First-principles data

According to r2SCAN meta-GGA, MnPd2Au5 [Pbam, No. 55] has a volume of the conventional unit cell of 264.8 Å³, a number of formula units Z of 2 and a volume per atom of 16.55 Å³.
According to B3LYP, Mn7SiO12 [I41/acd] has a volume of the conventional unit cell (Z = 8) of 1704 Å³.
At the r2SCAN+D3(BJ) level, HfVS2Se2 [Cm, No. 8] shows a unit cell volume of 257.5 Å³ and a number of atoms in the cell of 12.
According to r2SCAN+U, Ti5RuNb18O36 [P1, No. 1] has a unit cell volume of 786.0 Å³, a number of atoms in the cell of 60 and a volume per atom of 13.10 Å³.
According to DFT (PBEsol), Rb2LuGaBr6 [R-3, No. 148] has a unit cell volume (hexagonal axes) of 1046 Å³ and a number of atoms in the cell of 30.
According to PET-OMat-S (machine-learned potential), Ta3NbW4 [Pmmm] has a unit cell volume of 136.9 Å³ and a number of atoms in the cell of 8.
According to PW91, rorisite (CaFCl) has a cell volume (6 atoms) of 105.1 Å³.
According to r2SCAN meta-GGA, InGe3N5 [Pm, No. 6] has a unit-cell volume of 473.0 Å³, a number of atoms in the cell of 36 and a volume per atom of 13.14 Å³.
At the DFT (PBEsol) level, TiAuGeSi [P4/nmm] shows a unit cell volume (Z = 2) of 126.5 Å³.
According to r2SCAN+U+rVV10, Cu2O [C2/m, No. 12] has a unit cell volume of 1530 Å³, a number of atoms in the cell of 120 and a volume per atom of 12.75 Å³.
At the r2SCAN meta-GGA level, Heusler Co2MnSb [Fm-3m, No. 225] shows a unit-cell volume of 213.1 Å³ and a number of atoms in the cell of 16.
At the r2SCAN meta-GGA level, BiNbO4 [C2/c] shows a unit-cell volume of 316.1 Å³ and a number of atoms in the cell of 24.
At the PET-OMat-S+D3(BJ) (machine-learned potential) level, GaNbC2 [P63mc, No. 186] shows a volume of the conventional unit cell of 108.1 Å³ and a number of formula units Z of 2.
According to PET-OMat-S (machine-learned potential), double perovskite La2ZnIrO6 has a conventional cell volume (Z = 2) of 258.9 Å³.
According to r2SCAN+rVV10, Ni2HfSb [P63/mmc, No. 194] has a volume of the conventional unit cell of 123.1 Å³, a number of atoms in the cell of 8 and a volume per atom of 15.39 Å³.
According to DFT (PBEsol), CuInGe2O6 [R3, No. 146] has a volume of the conventional unit cell (hexagonal axes, 30 atoms) of 324.4 Å³.
At the DFT (PBEsol) level, CrRu3Pt2 [Pm, No. 6] shows a unit cell volume of 81.11 Å³, a number of atoms in the cell of 6 and a volume per atom of 13.52 Å³.
According to MACE-MPA-0 (machine-learned potential), B2 PtAl [Pm-3m, No. 221] has a unit-cell volume of 29.16 Å³, a number of formula units Z of 1 and a volume per atom of 14.58 Å³.
According to HSE06+D3, Mg3Sc2Al8Te8S10 [P-3m1, No. 164] has a unit cell volume (Z = 1) of 757.0 Å³.
According to r2SCAN meta-GGA, Si7B6O23 [Ima2] has a volume of the unit cell (144 atoms) of 3439 Å³ and a volume per atom of 23.88 Å³.
At the DFT (PBEsol) level, ZnTlAs3O6 [R3, No. 146] shows a unit cell volume (hexagonal axes) of 574.3 Å³ and a number of formula units Z of 3.
At the HSEsol level, MnCu8 [I4/mmm, No. 139] (remark: not the ground state) shows a unit cell volume of 215.2 Å³, a number of formula units Z of 2 and a volume per atom of 11.96 Å³.
At the r2SCAN meta-GGA level, VS [P63/mmc, No. 194] shows a unit-cell volume (4 atoms) of 62.68 Å³ and a volume per atom of 15.67 Å³.
According to HSE06 hybrid DFT, Ca4SnPbTe6 [C2/m, No. 12] has a unit cell volume of 791.9 Å³, a number of formula units Z of 2 and a volume per atom of 32.99 Å³.